Simulation summary

LDA predicts that ordered Cd0.5Zn0.5S (P3m1, no. 156) has a cell volume V (4 atoms) of 84.01 Å³.

PET-OMat (a learned potential that was trained on PBE), at its own relaxed structure and not DFT's gives TaMn2 (P63/mmc) a cell volume V (12 atoms) of 157.0 Å³.

PBEsol predicts that NbW (Pm-3m, no. 221) has a cell volume V (Z = 1) of 32.94 Å³ and a volume per atom of 16.47 Å³.

r²SCAN predicts that NiCu3 (C2/m, no. 12) (remark: doubtful) has a cell volume V of 89.12 Å³, a number of atoms in the cell of 8 and a volume per atom of 11.14 Å³.

PBEsol gives BaPbTa2O6 (P4/mmm) a cell volume V of 133.6 Å³ and a number of atoms in the cell of 10.

PBE predicts that ScTiIr (Pnma) has a cell volume V (Z = 4) of 220.3 Å³ and a volume per atom of 18.36 Å³.

PBEsol predicts that cubic SrVO3 has a cell volume V (Z = 1) of 55.35 Å³.

LDA predicts that BAlSb2 (R3m, no. 160) has a cell volume V (hexagonal axes) of 273.2 Å³ and a number of atoms in the cell of 12.

PBEsol predicts that Mg3Hg5S8 (R3m) has a cell volume V (hexagonal axes, 48 atoms) of 1169 Å³.

r²SCAN gives Ba5Nb2O10 (Cmc21) a cell volume V of 1166 Å³, a number of atoms in the cell of 68 and a volume per atom of 17.15 Å³.

r²SCAN predicts that FeNbO4 (I41md) has a cell volume V of 265.9 Å³ and a number of atoms in the cell of 24.

LDA gives ScBi2O4Br (P4/mmm, no. 123) a cell volume V of 126.4 Å³ and a number of formula units Z of 1.

r2SCANh gives Rb4LaBi(IO3)10 (C2, no. 5) a cell volume V (Z = 2) of 1611 Å³.

GFN1-xTB (tight binding) gives ordered Sn0.5Ge0.5 (P-6m2, no. 187) a cell volume V (4 atoms) of 113.4 Å³ and a volume per atom of 28.34 Å³.

PBE gives cubic GeTe (Fm-3m) a cell volume V of 217.8 Å³ and a number of atoms in the cell of 8.

r²SCAN predicts that VN (I4/mmm, no. 139) has a cell volume V of 34.61 Å³ and a number of formula units Z of 2.

r2SCAN+D3(BJ) gives orthorhombic SiSe2 (Ibam) a cell volume V of 335.7 Å³ and a number of formula units Z of 4.

HSEsol gives NaMg7Hg23BS32 (Cm, no. 8) a cell volume V of 3062 Å³ and a number of atoms in the cell of 128.

PBEsol predicts that Cd2Zn2Se2TeS (P3, no. 143) has a cell volume V of 612.2 Å³ and a number of formula units Z of 3.

r²SCAN gives Mg3Sc2O6 (R3m, no. 160) a cell volume V (hexagonal axes, Z = 3) of 400.3 Å³.

r2SCAN+rVV10 gives Tl3BaInTe3 (Fmm2) a cell volume V (64 atoms) of 2239 Å³ and a volume per atom of 34.99 Å³.

r2SCAN+U gives KMn5(SeO3)6 (C2/c, no. 15) a cell volume V (Z = 4) of 1750 Å³.

PBEsol predicts that Pb2ZnSn3S6 (C2/m, no. 12) has a cell volume V of 559.0 Å³, a number of atoms in the cell of 24 and a volume per atom of 23.29 Å³.

r²SCAN gives LiGa3 (Pm-3m, no. 221) a cell volume V (Z = 1) of 64.00 Å³.

EAM (force field) gives NiPd7Cu2Ag2 (P1, no. 1) a cell volume V of 173.1 Å³ and a number of atoms in the cell of 12.

HSE06 gives CuAl4 (R-3m, no. 166) a cell volume V (hexagonal axes) of 229.3 Å³ and a number of atoms in the cell of 15.

r2SCAN+rVV10 predicts that Sc4In2N (I4/mmm) has a cell volume V of 286.0 Å³ and a number of atoms in the cell of 14.

TM gives TiRh2In (Fm-3m, no. 225) a cell volume V (Z = 4) of 247.8 Å³ and a volume per atom of 15.49 Å³.

SevenNet-l3i5 (machine-learned potential) predicts that KScSn2O6 (Amm2, no. 38) has a cell volume V (20 atoms) of 274.8 Å³ and a volume per atom of 13.74 Å³.

PBE+D3(BJ) gives CrMn3O8 (R-3m, no. 166) a cell volume V (hexagonal axes) of 391.7 Å³ and a number of atoms in the cell of 36.

PBEsol predicts that cubic perovskite AlLaO3 has a cell volume V of 53.65 Å³ and a number of formula units Z of 1.

PBEsol predicts that YZnIn (C2/m, no. 12) has a cell volume V of 261.7 Å³, a number of atoms in the cell of 12 and a volume per atom of 21.81 Å³.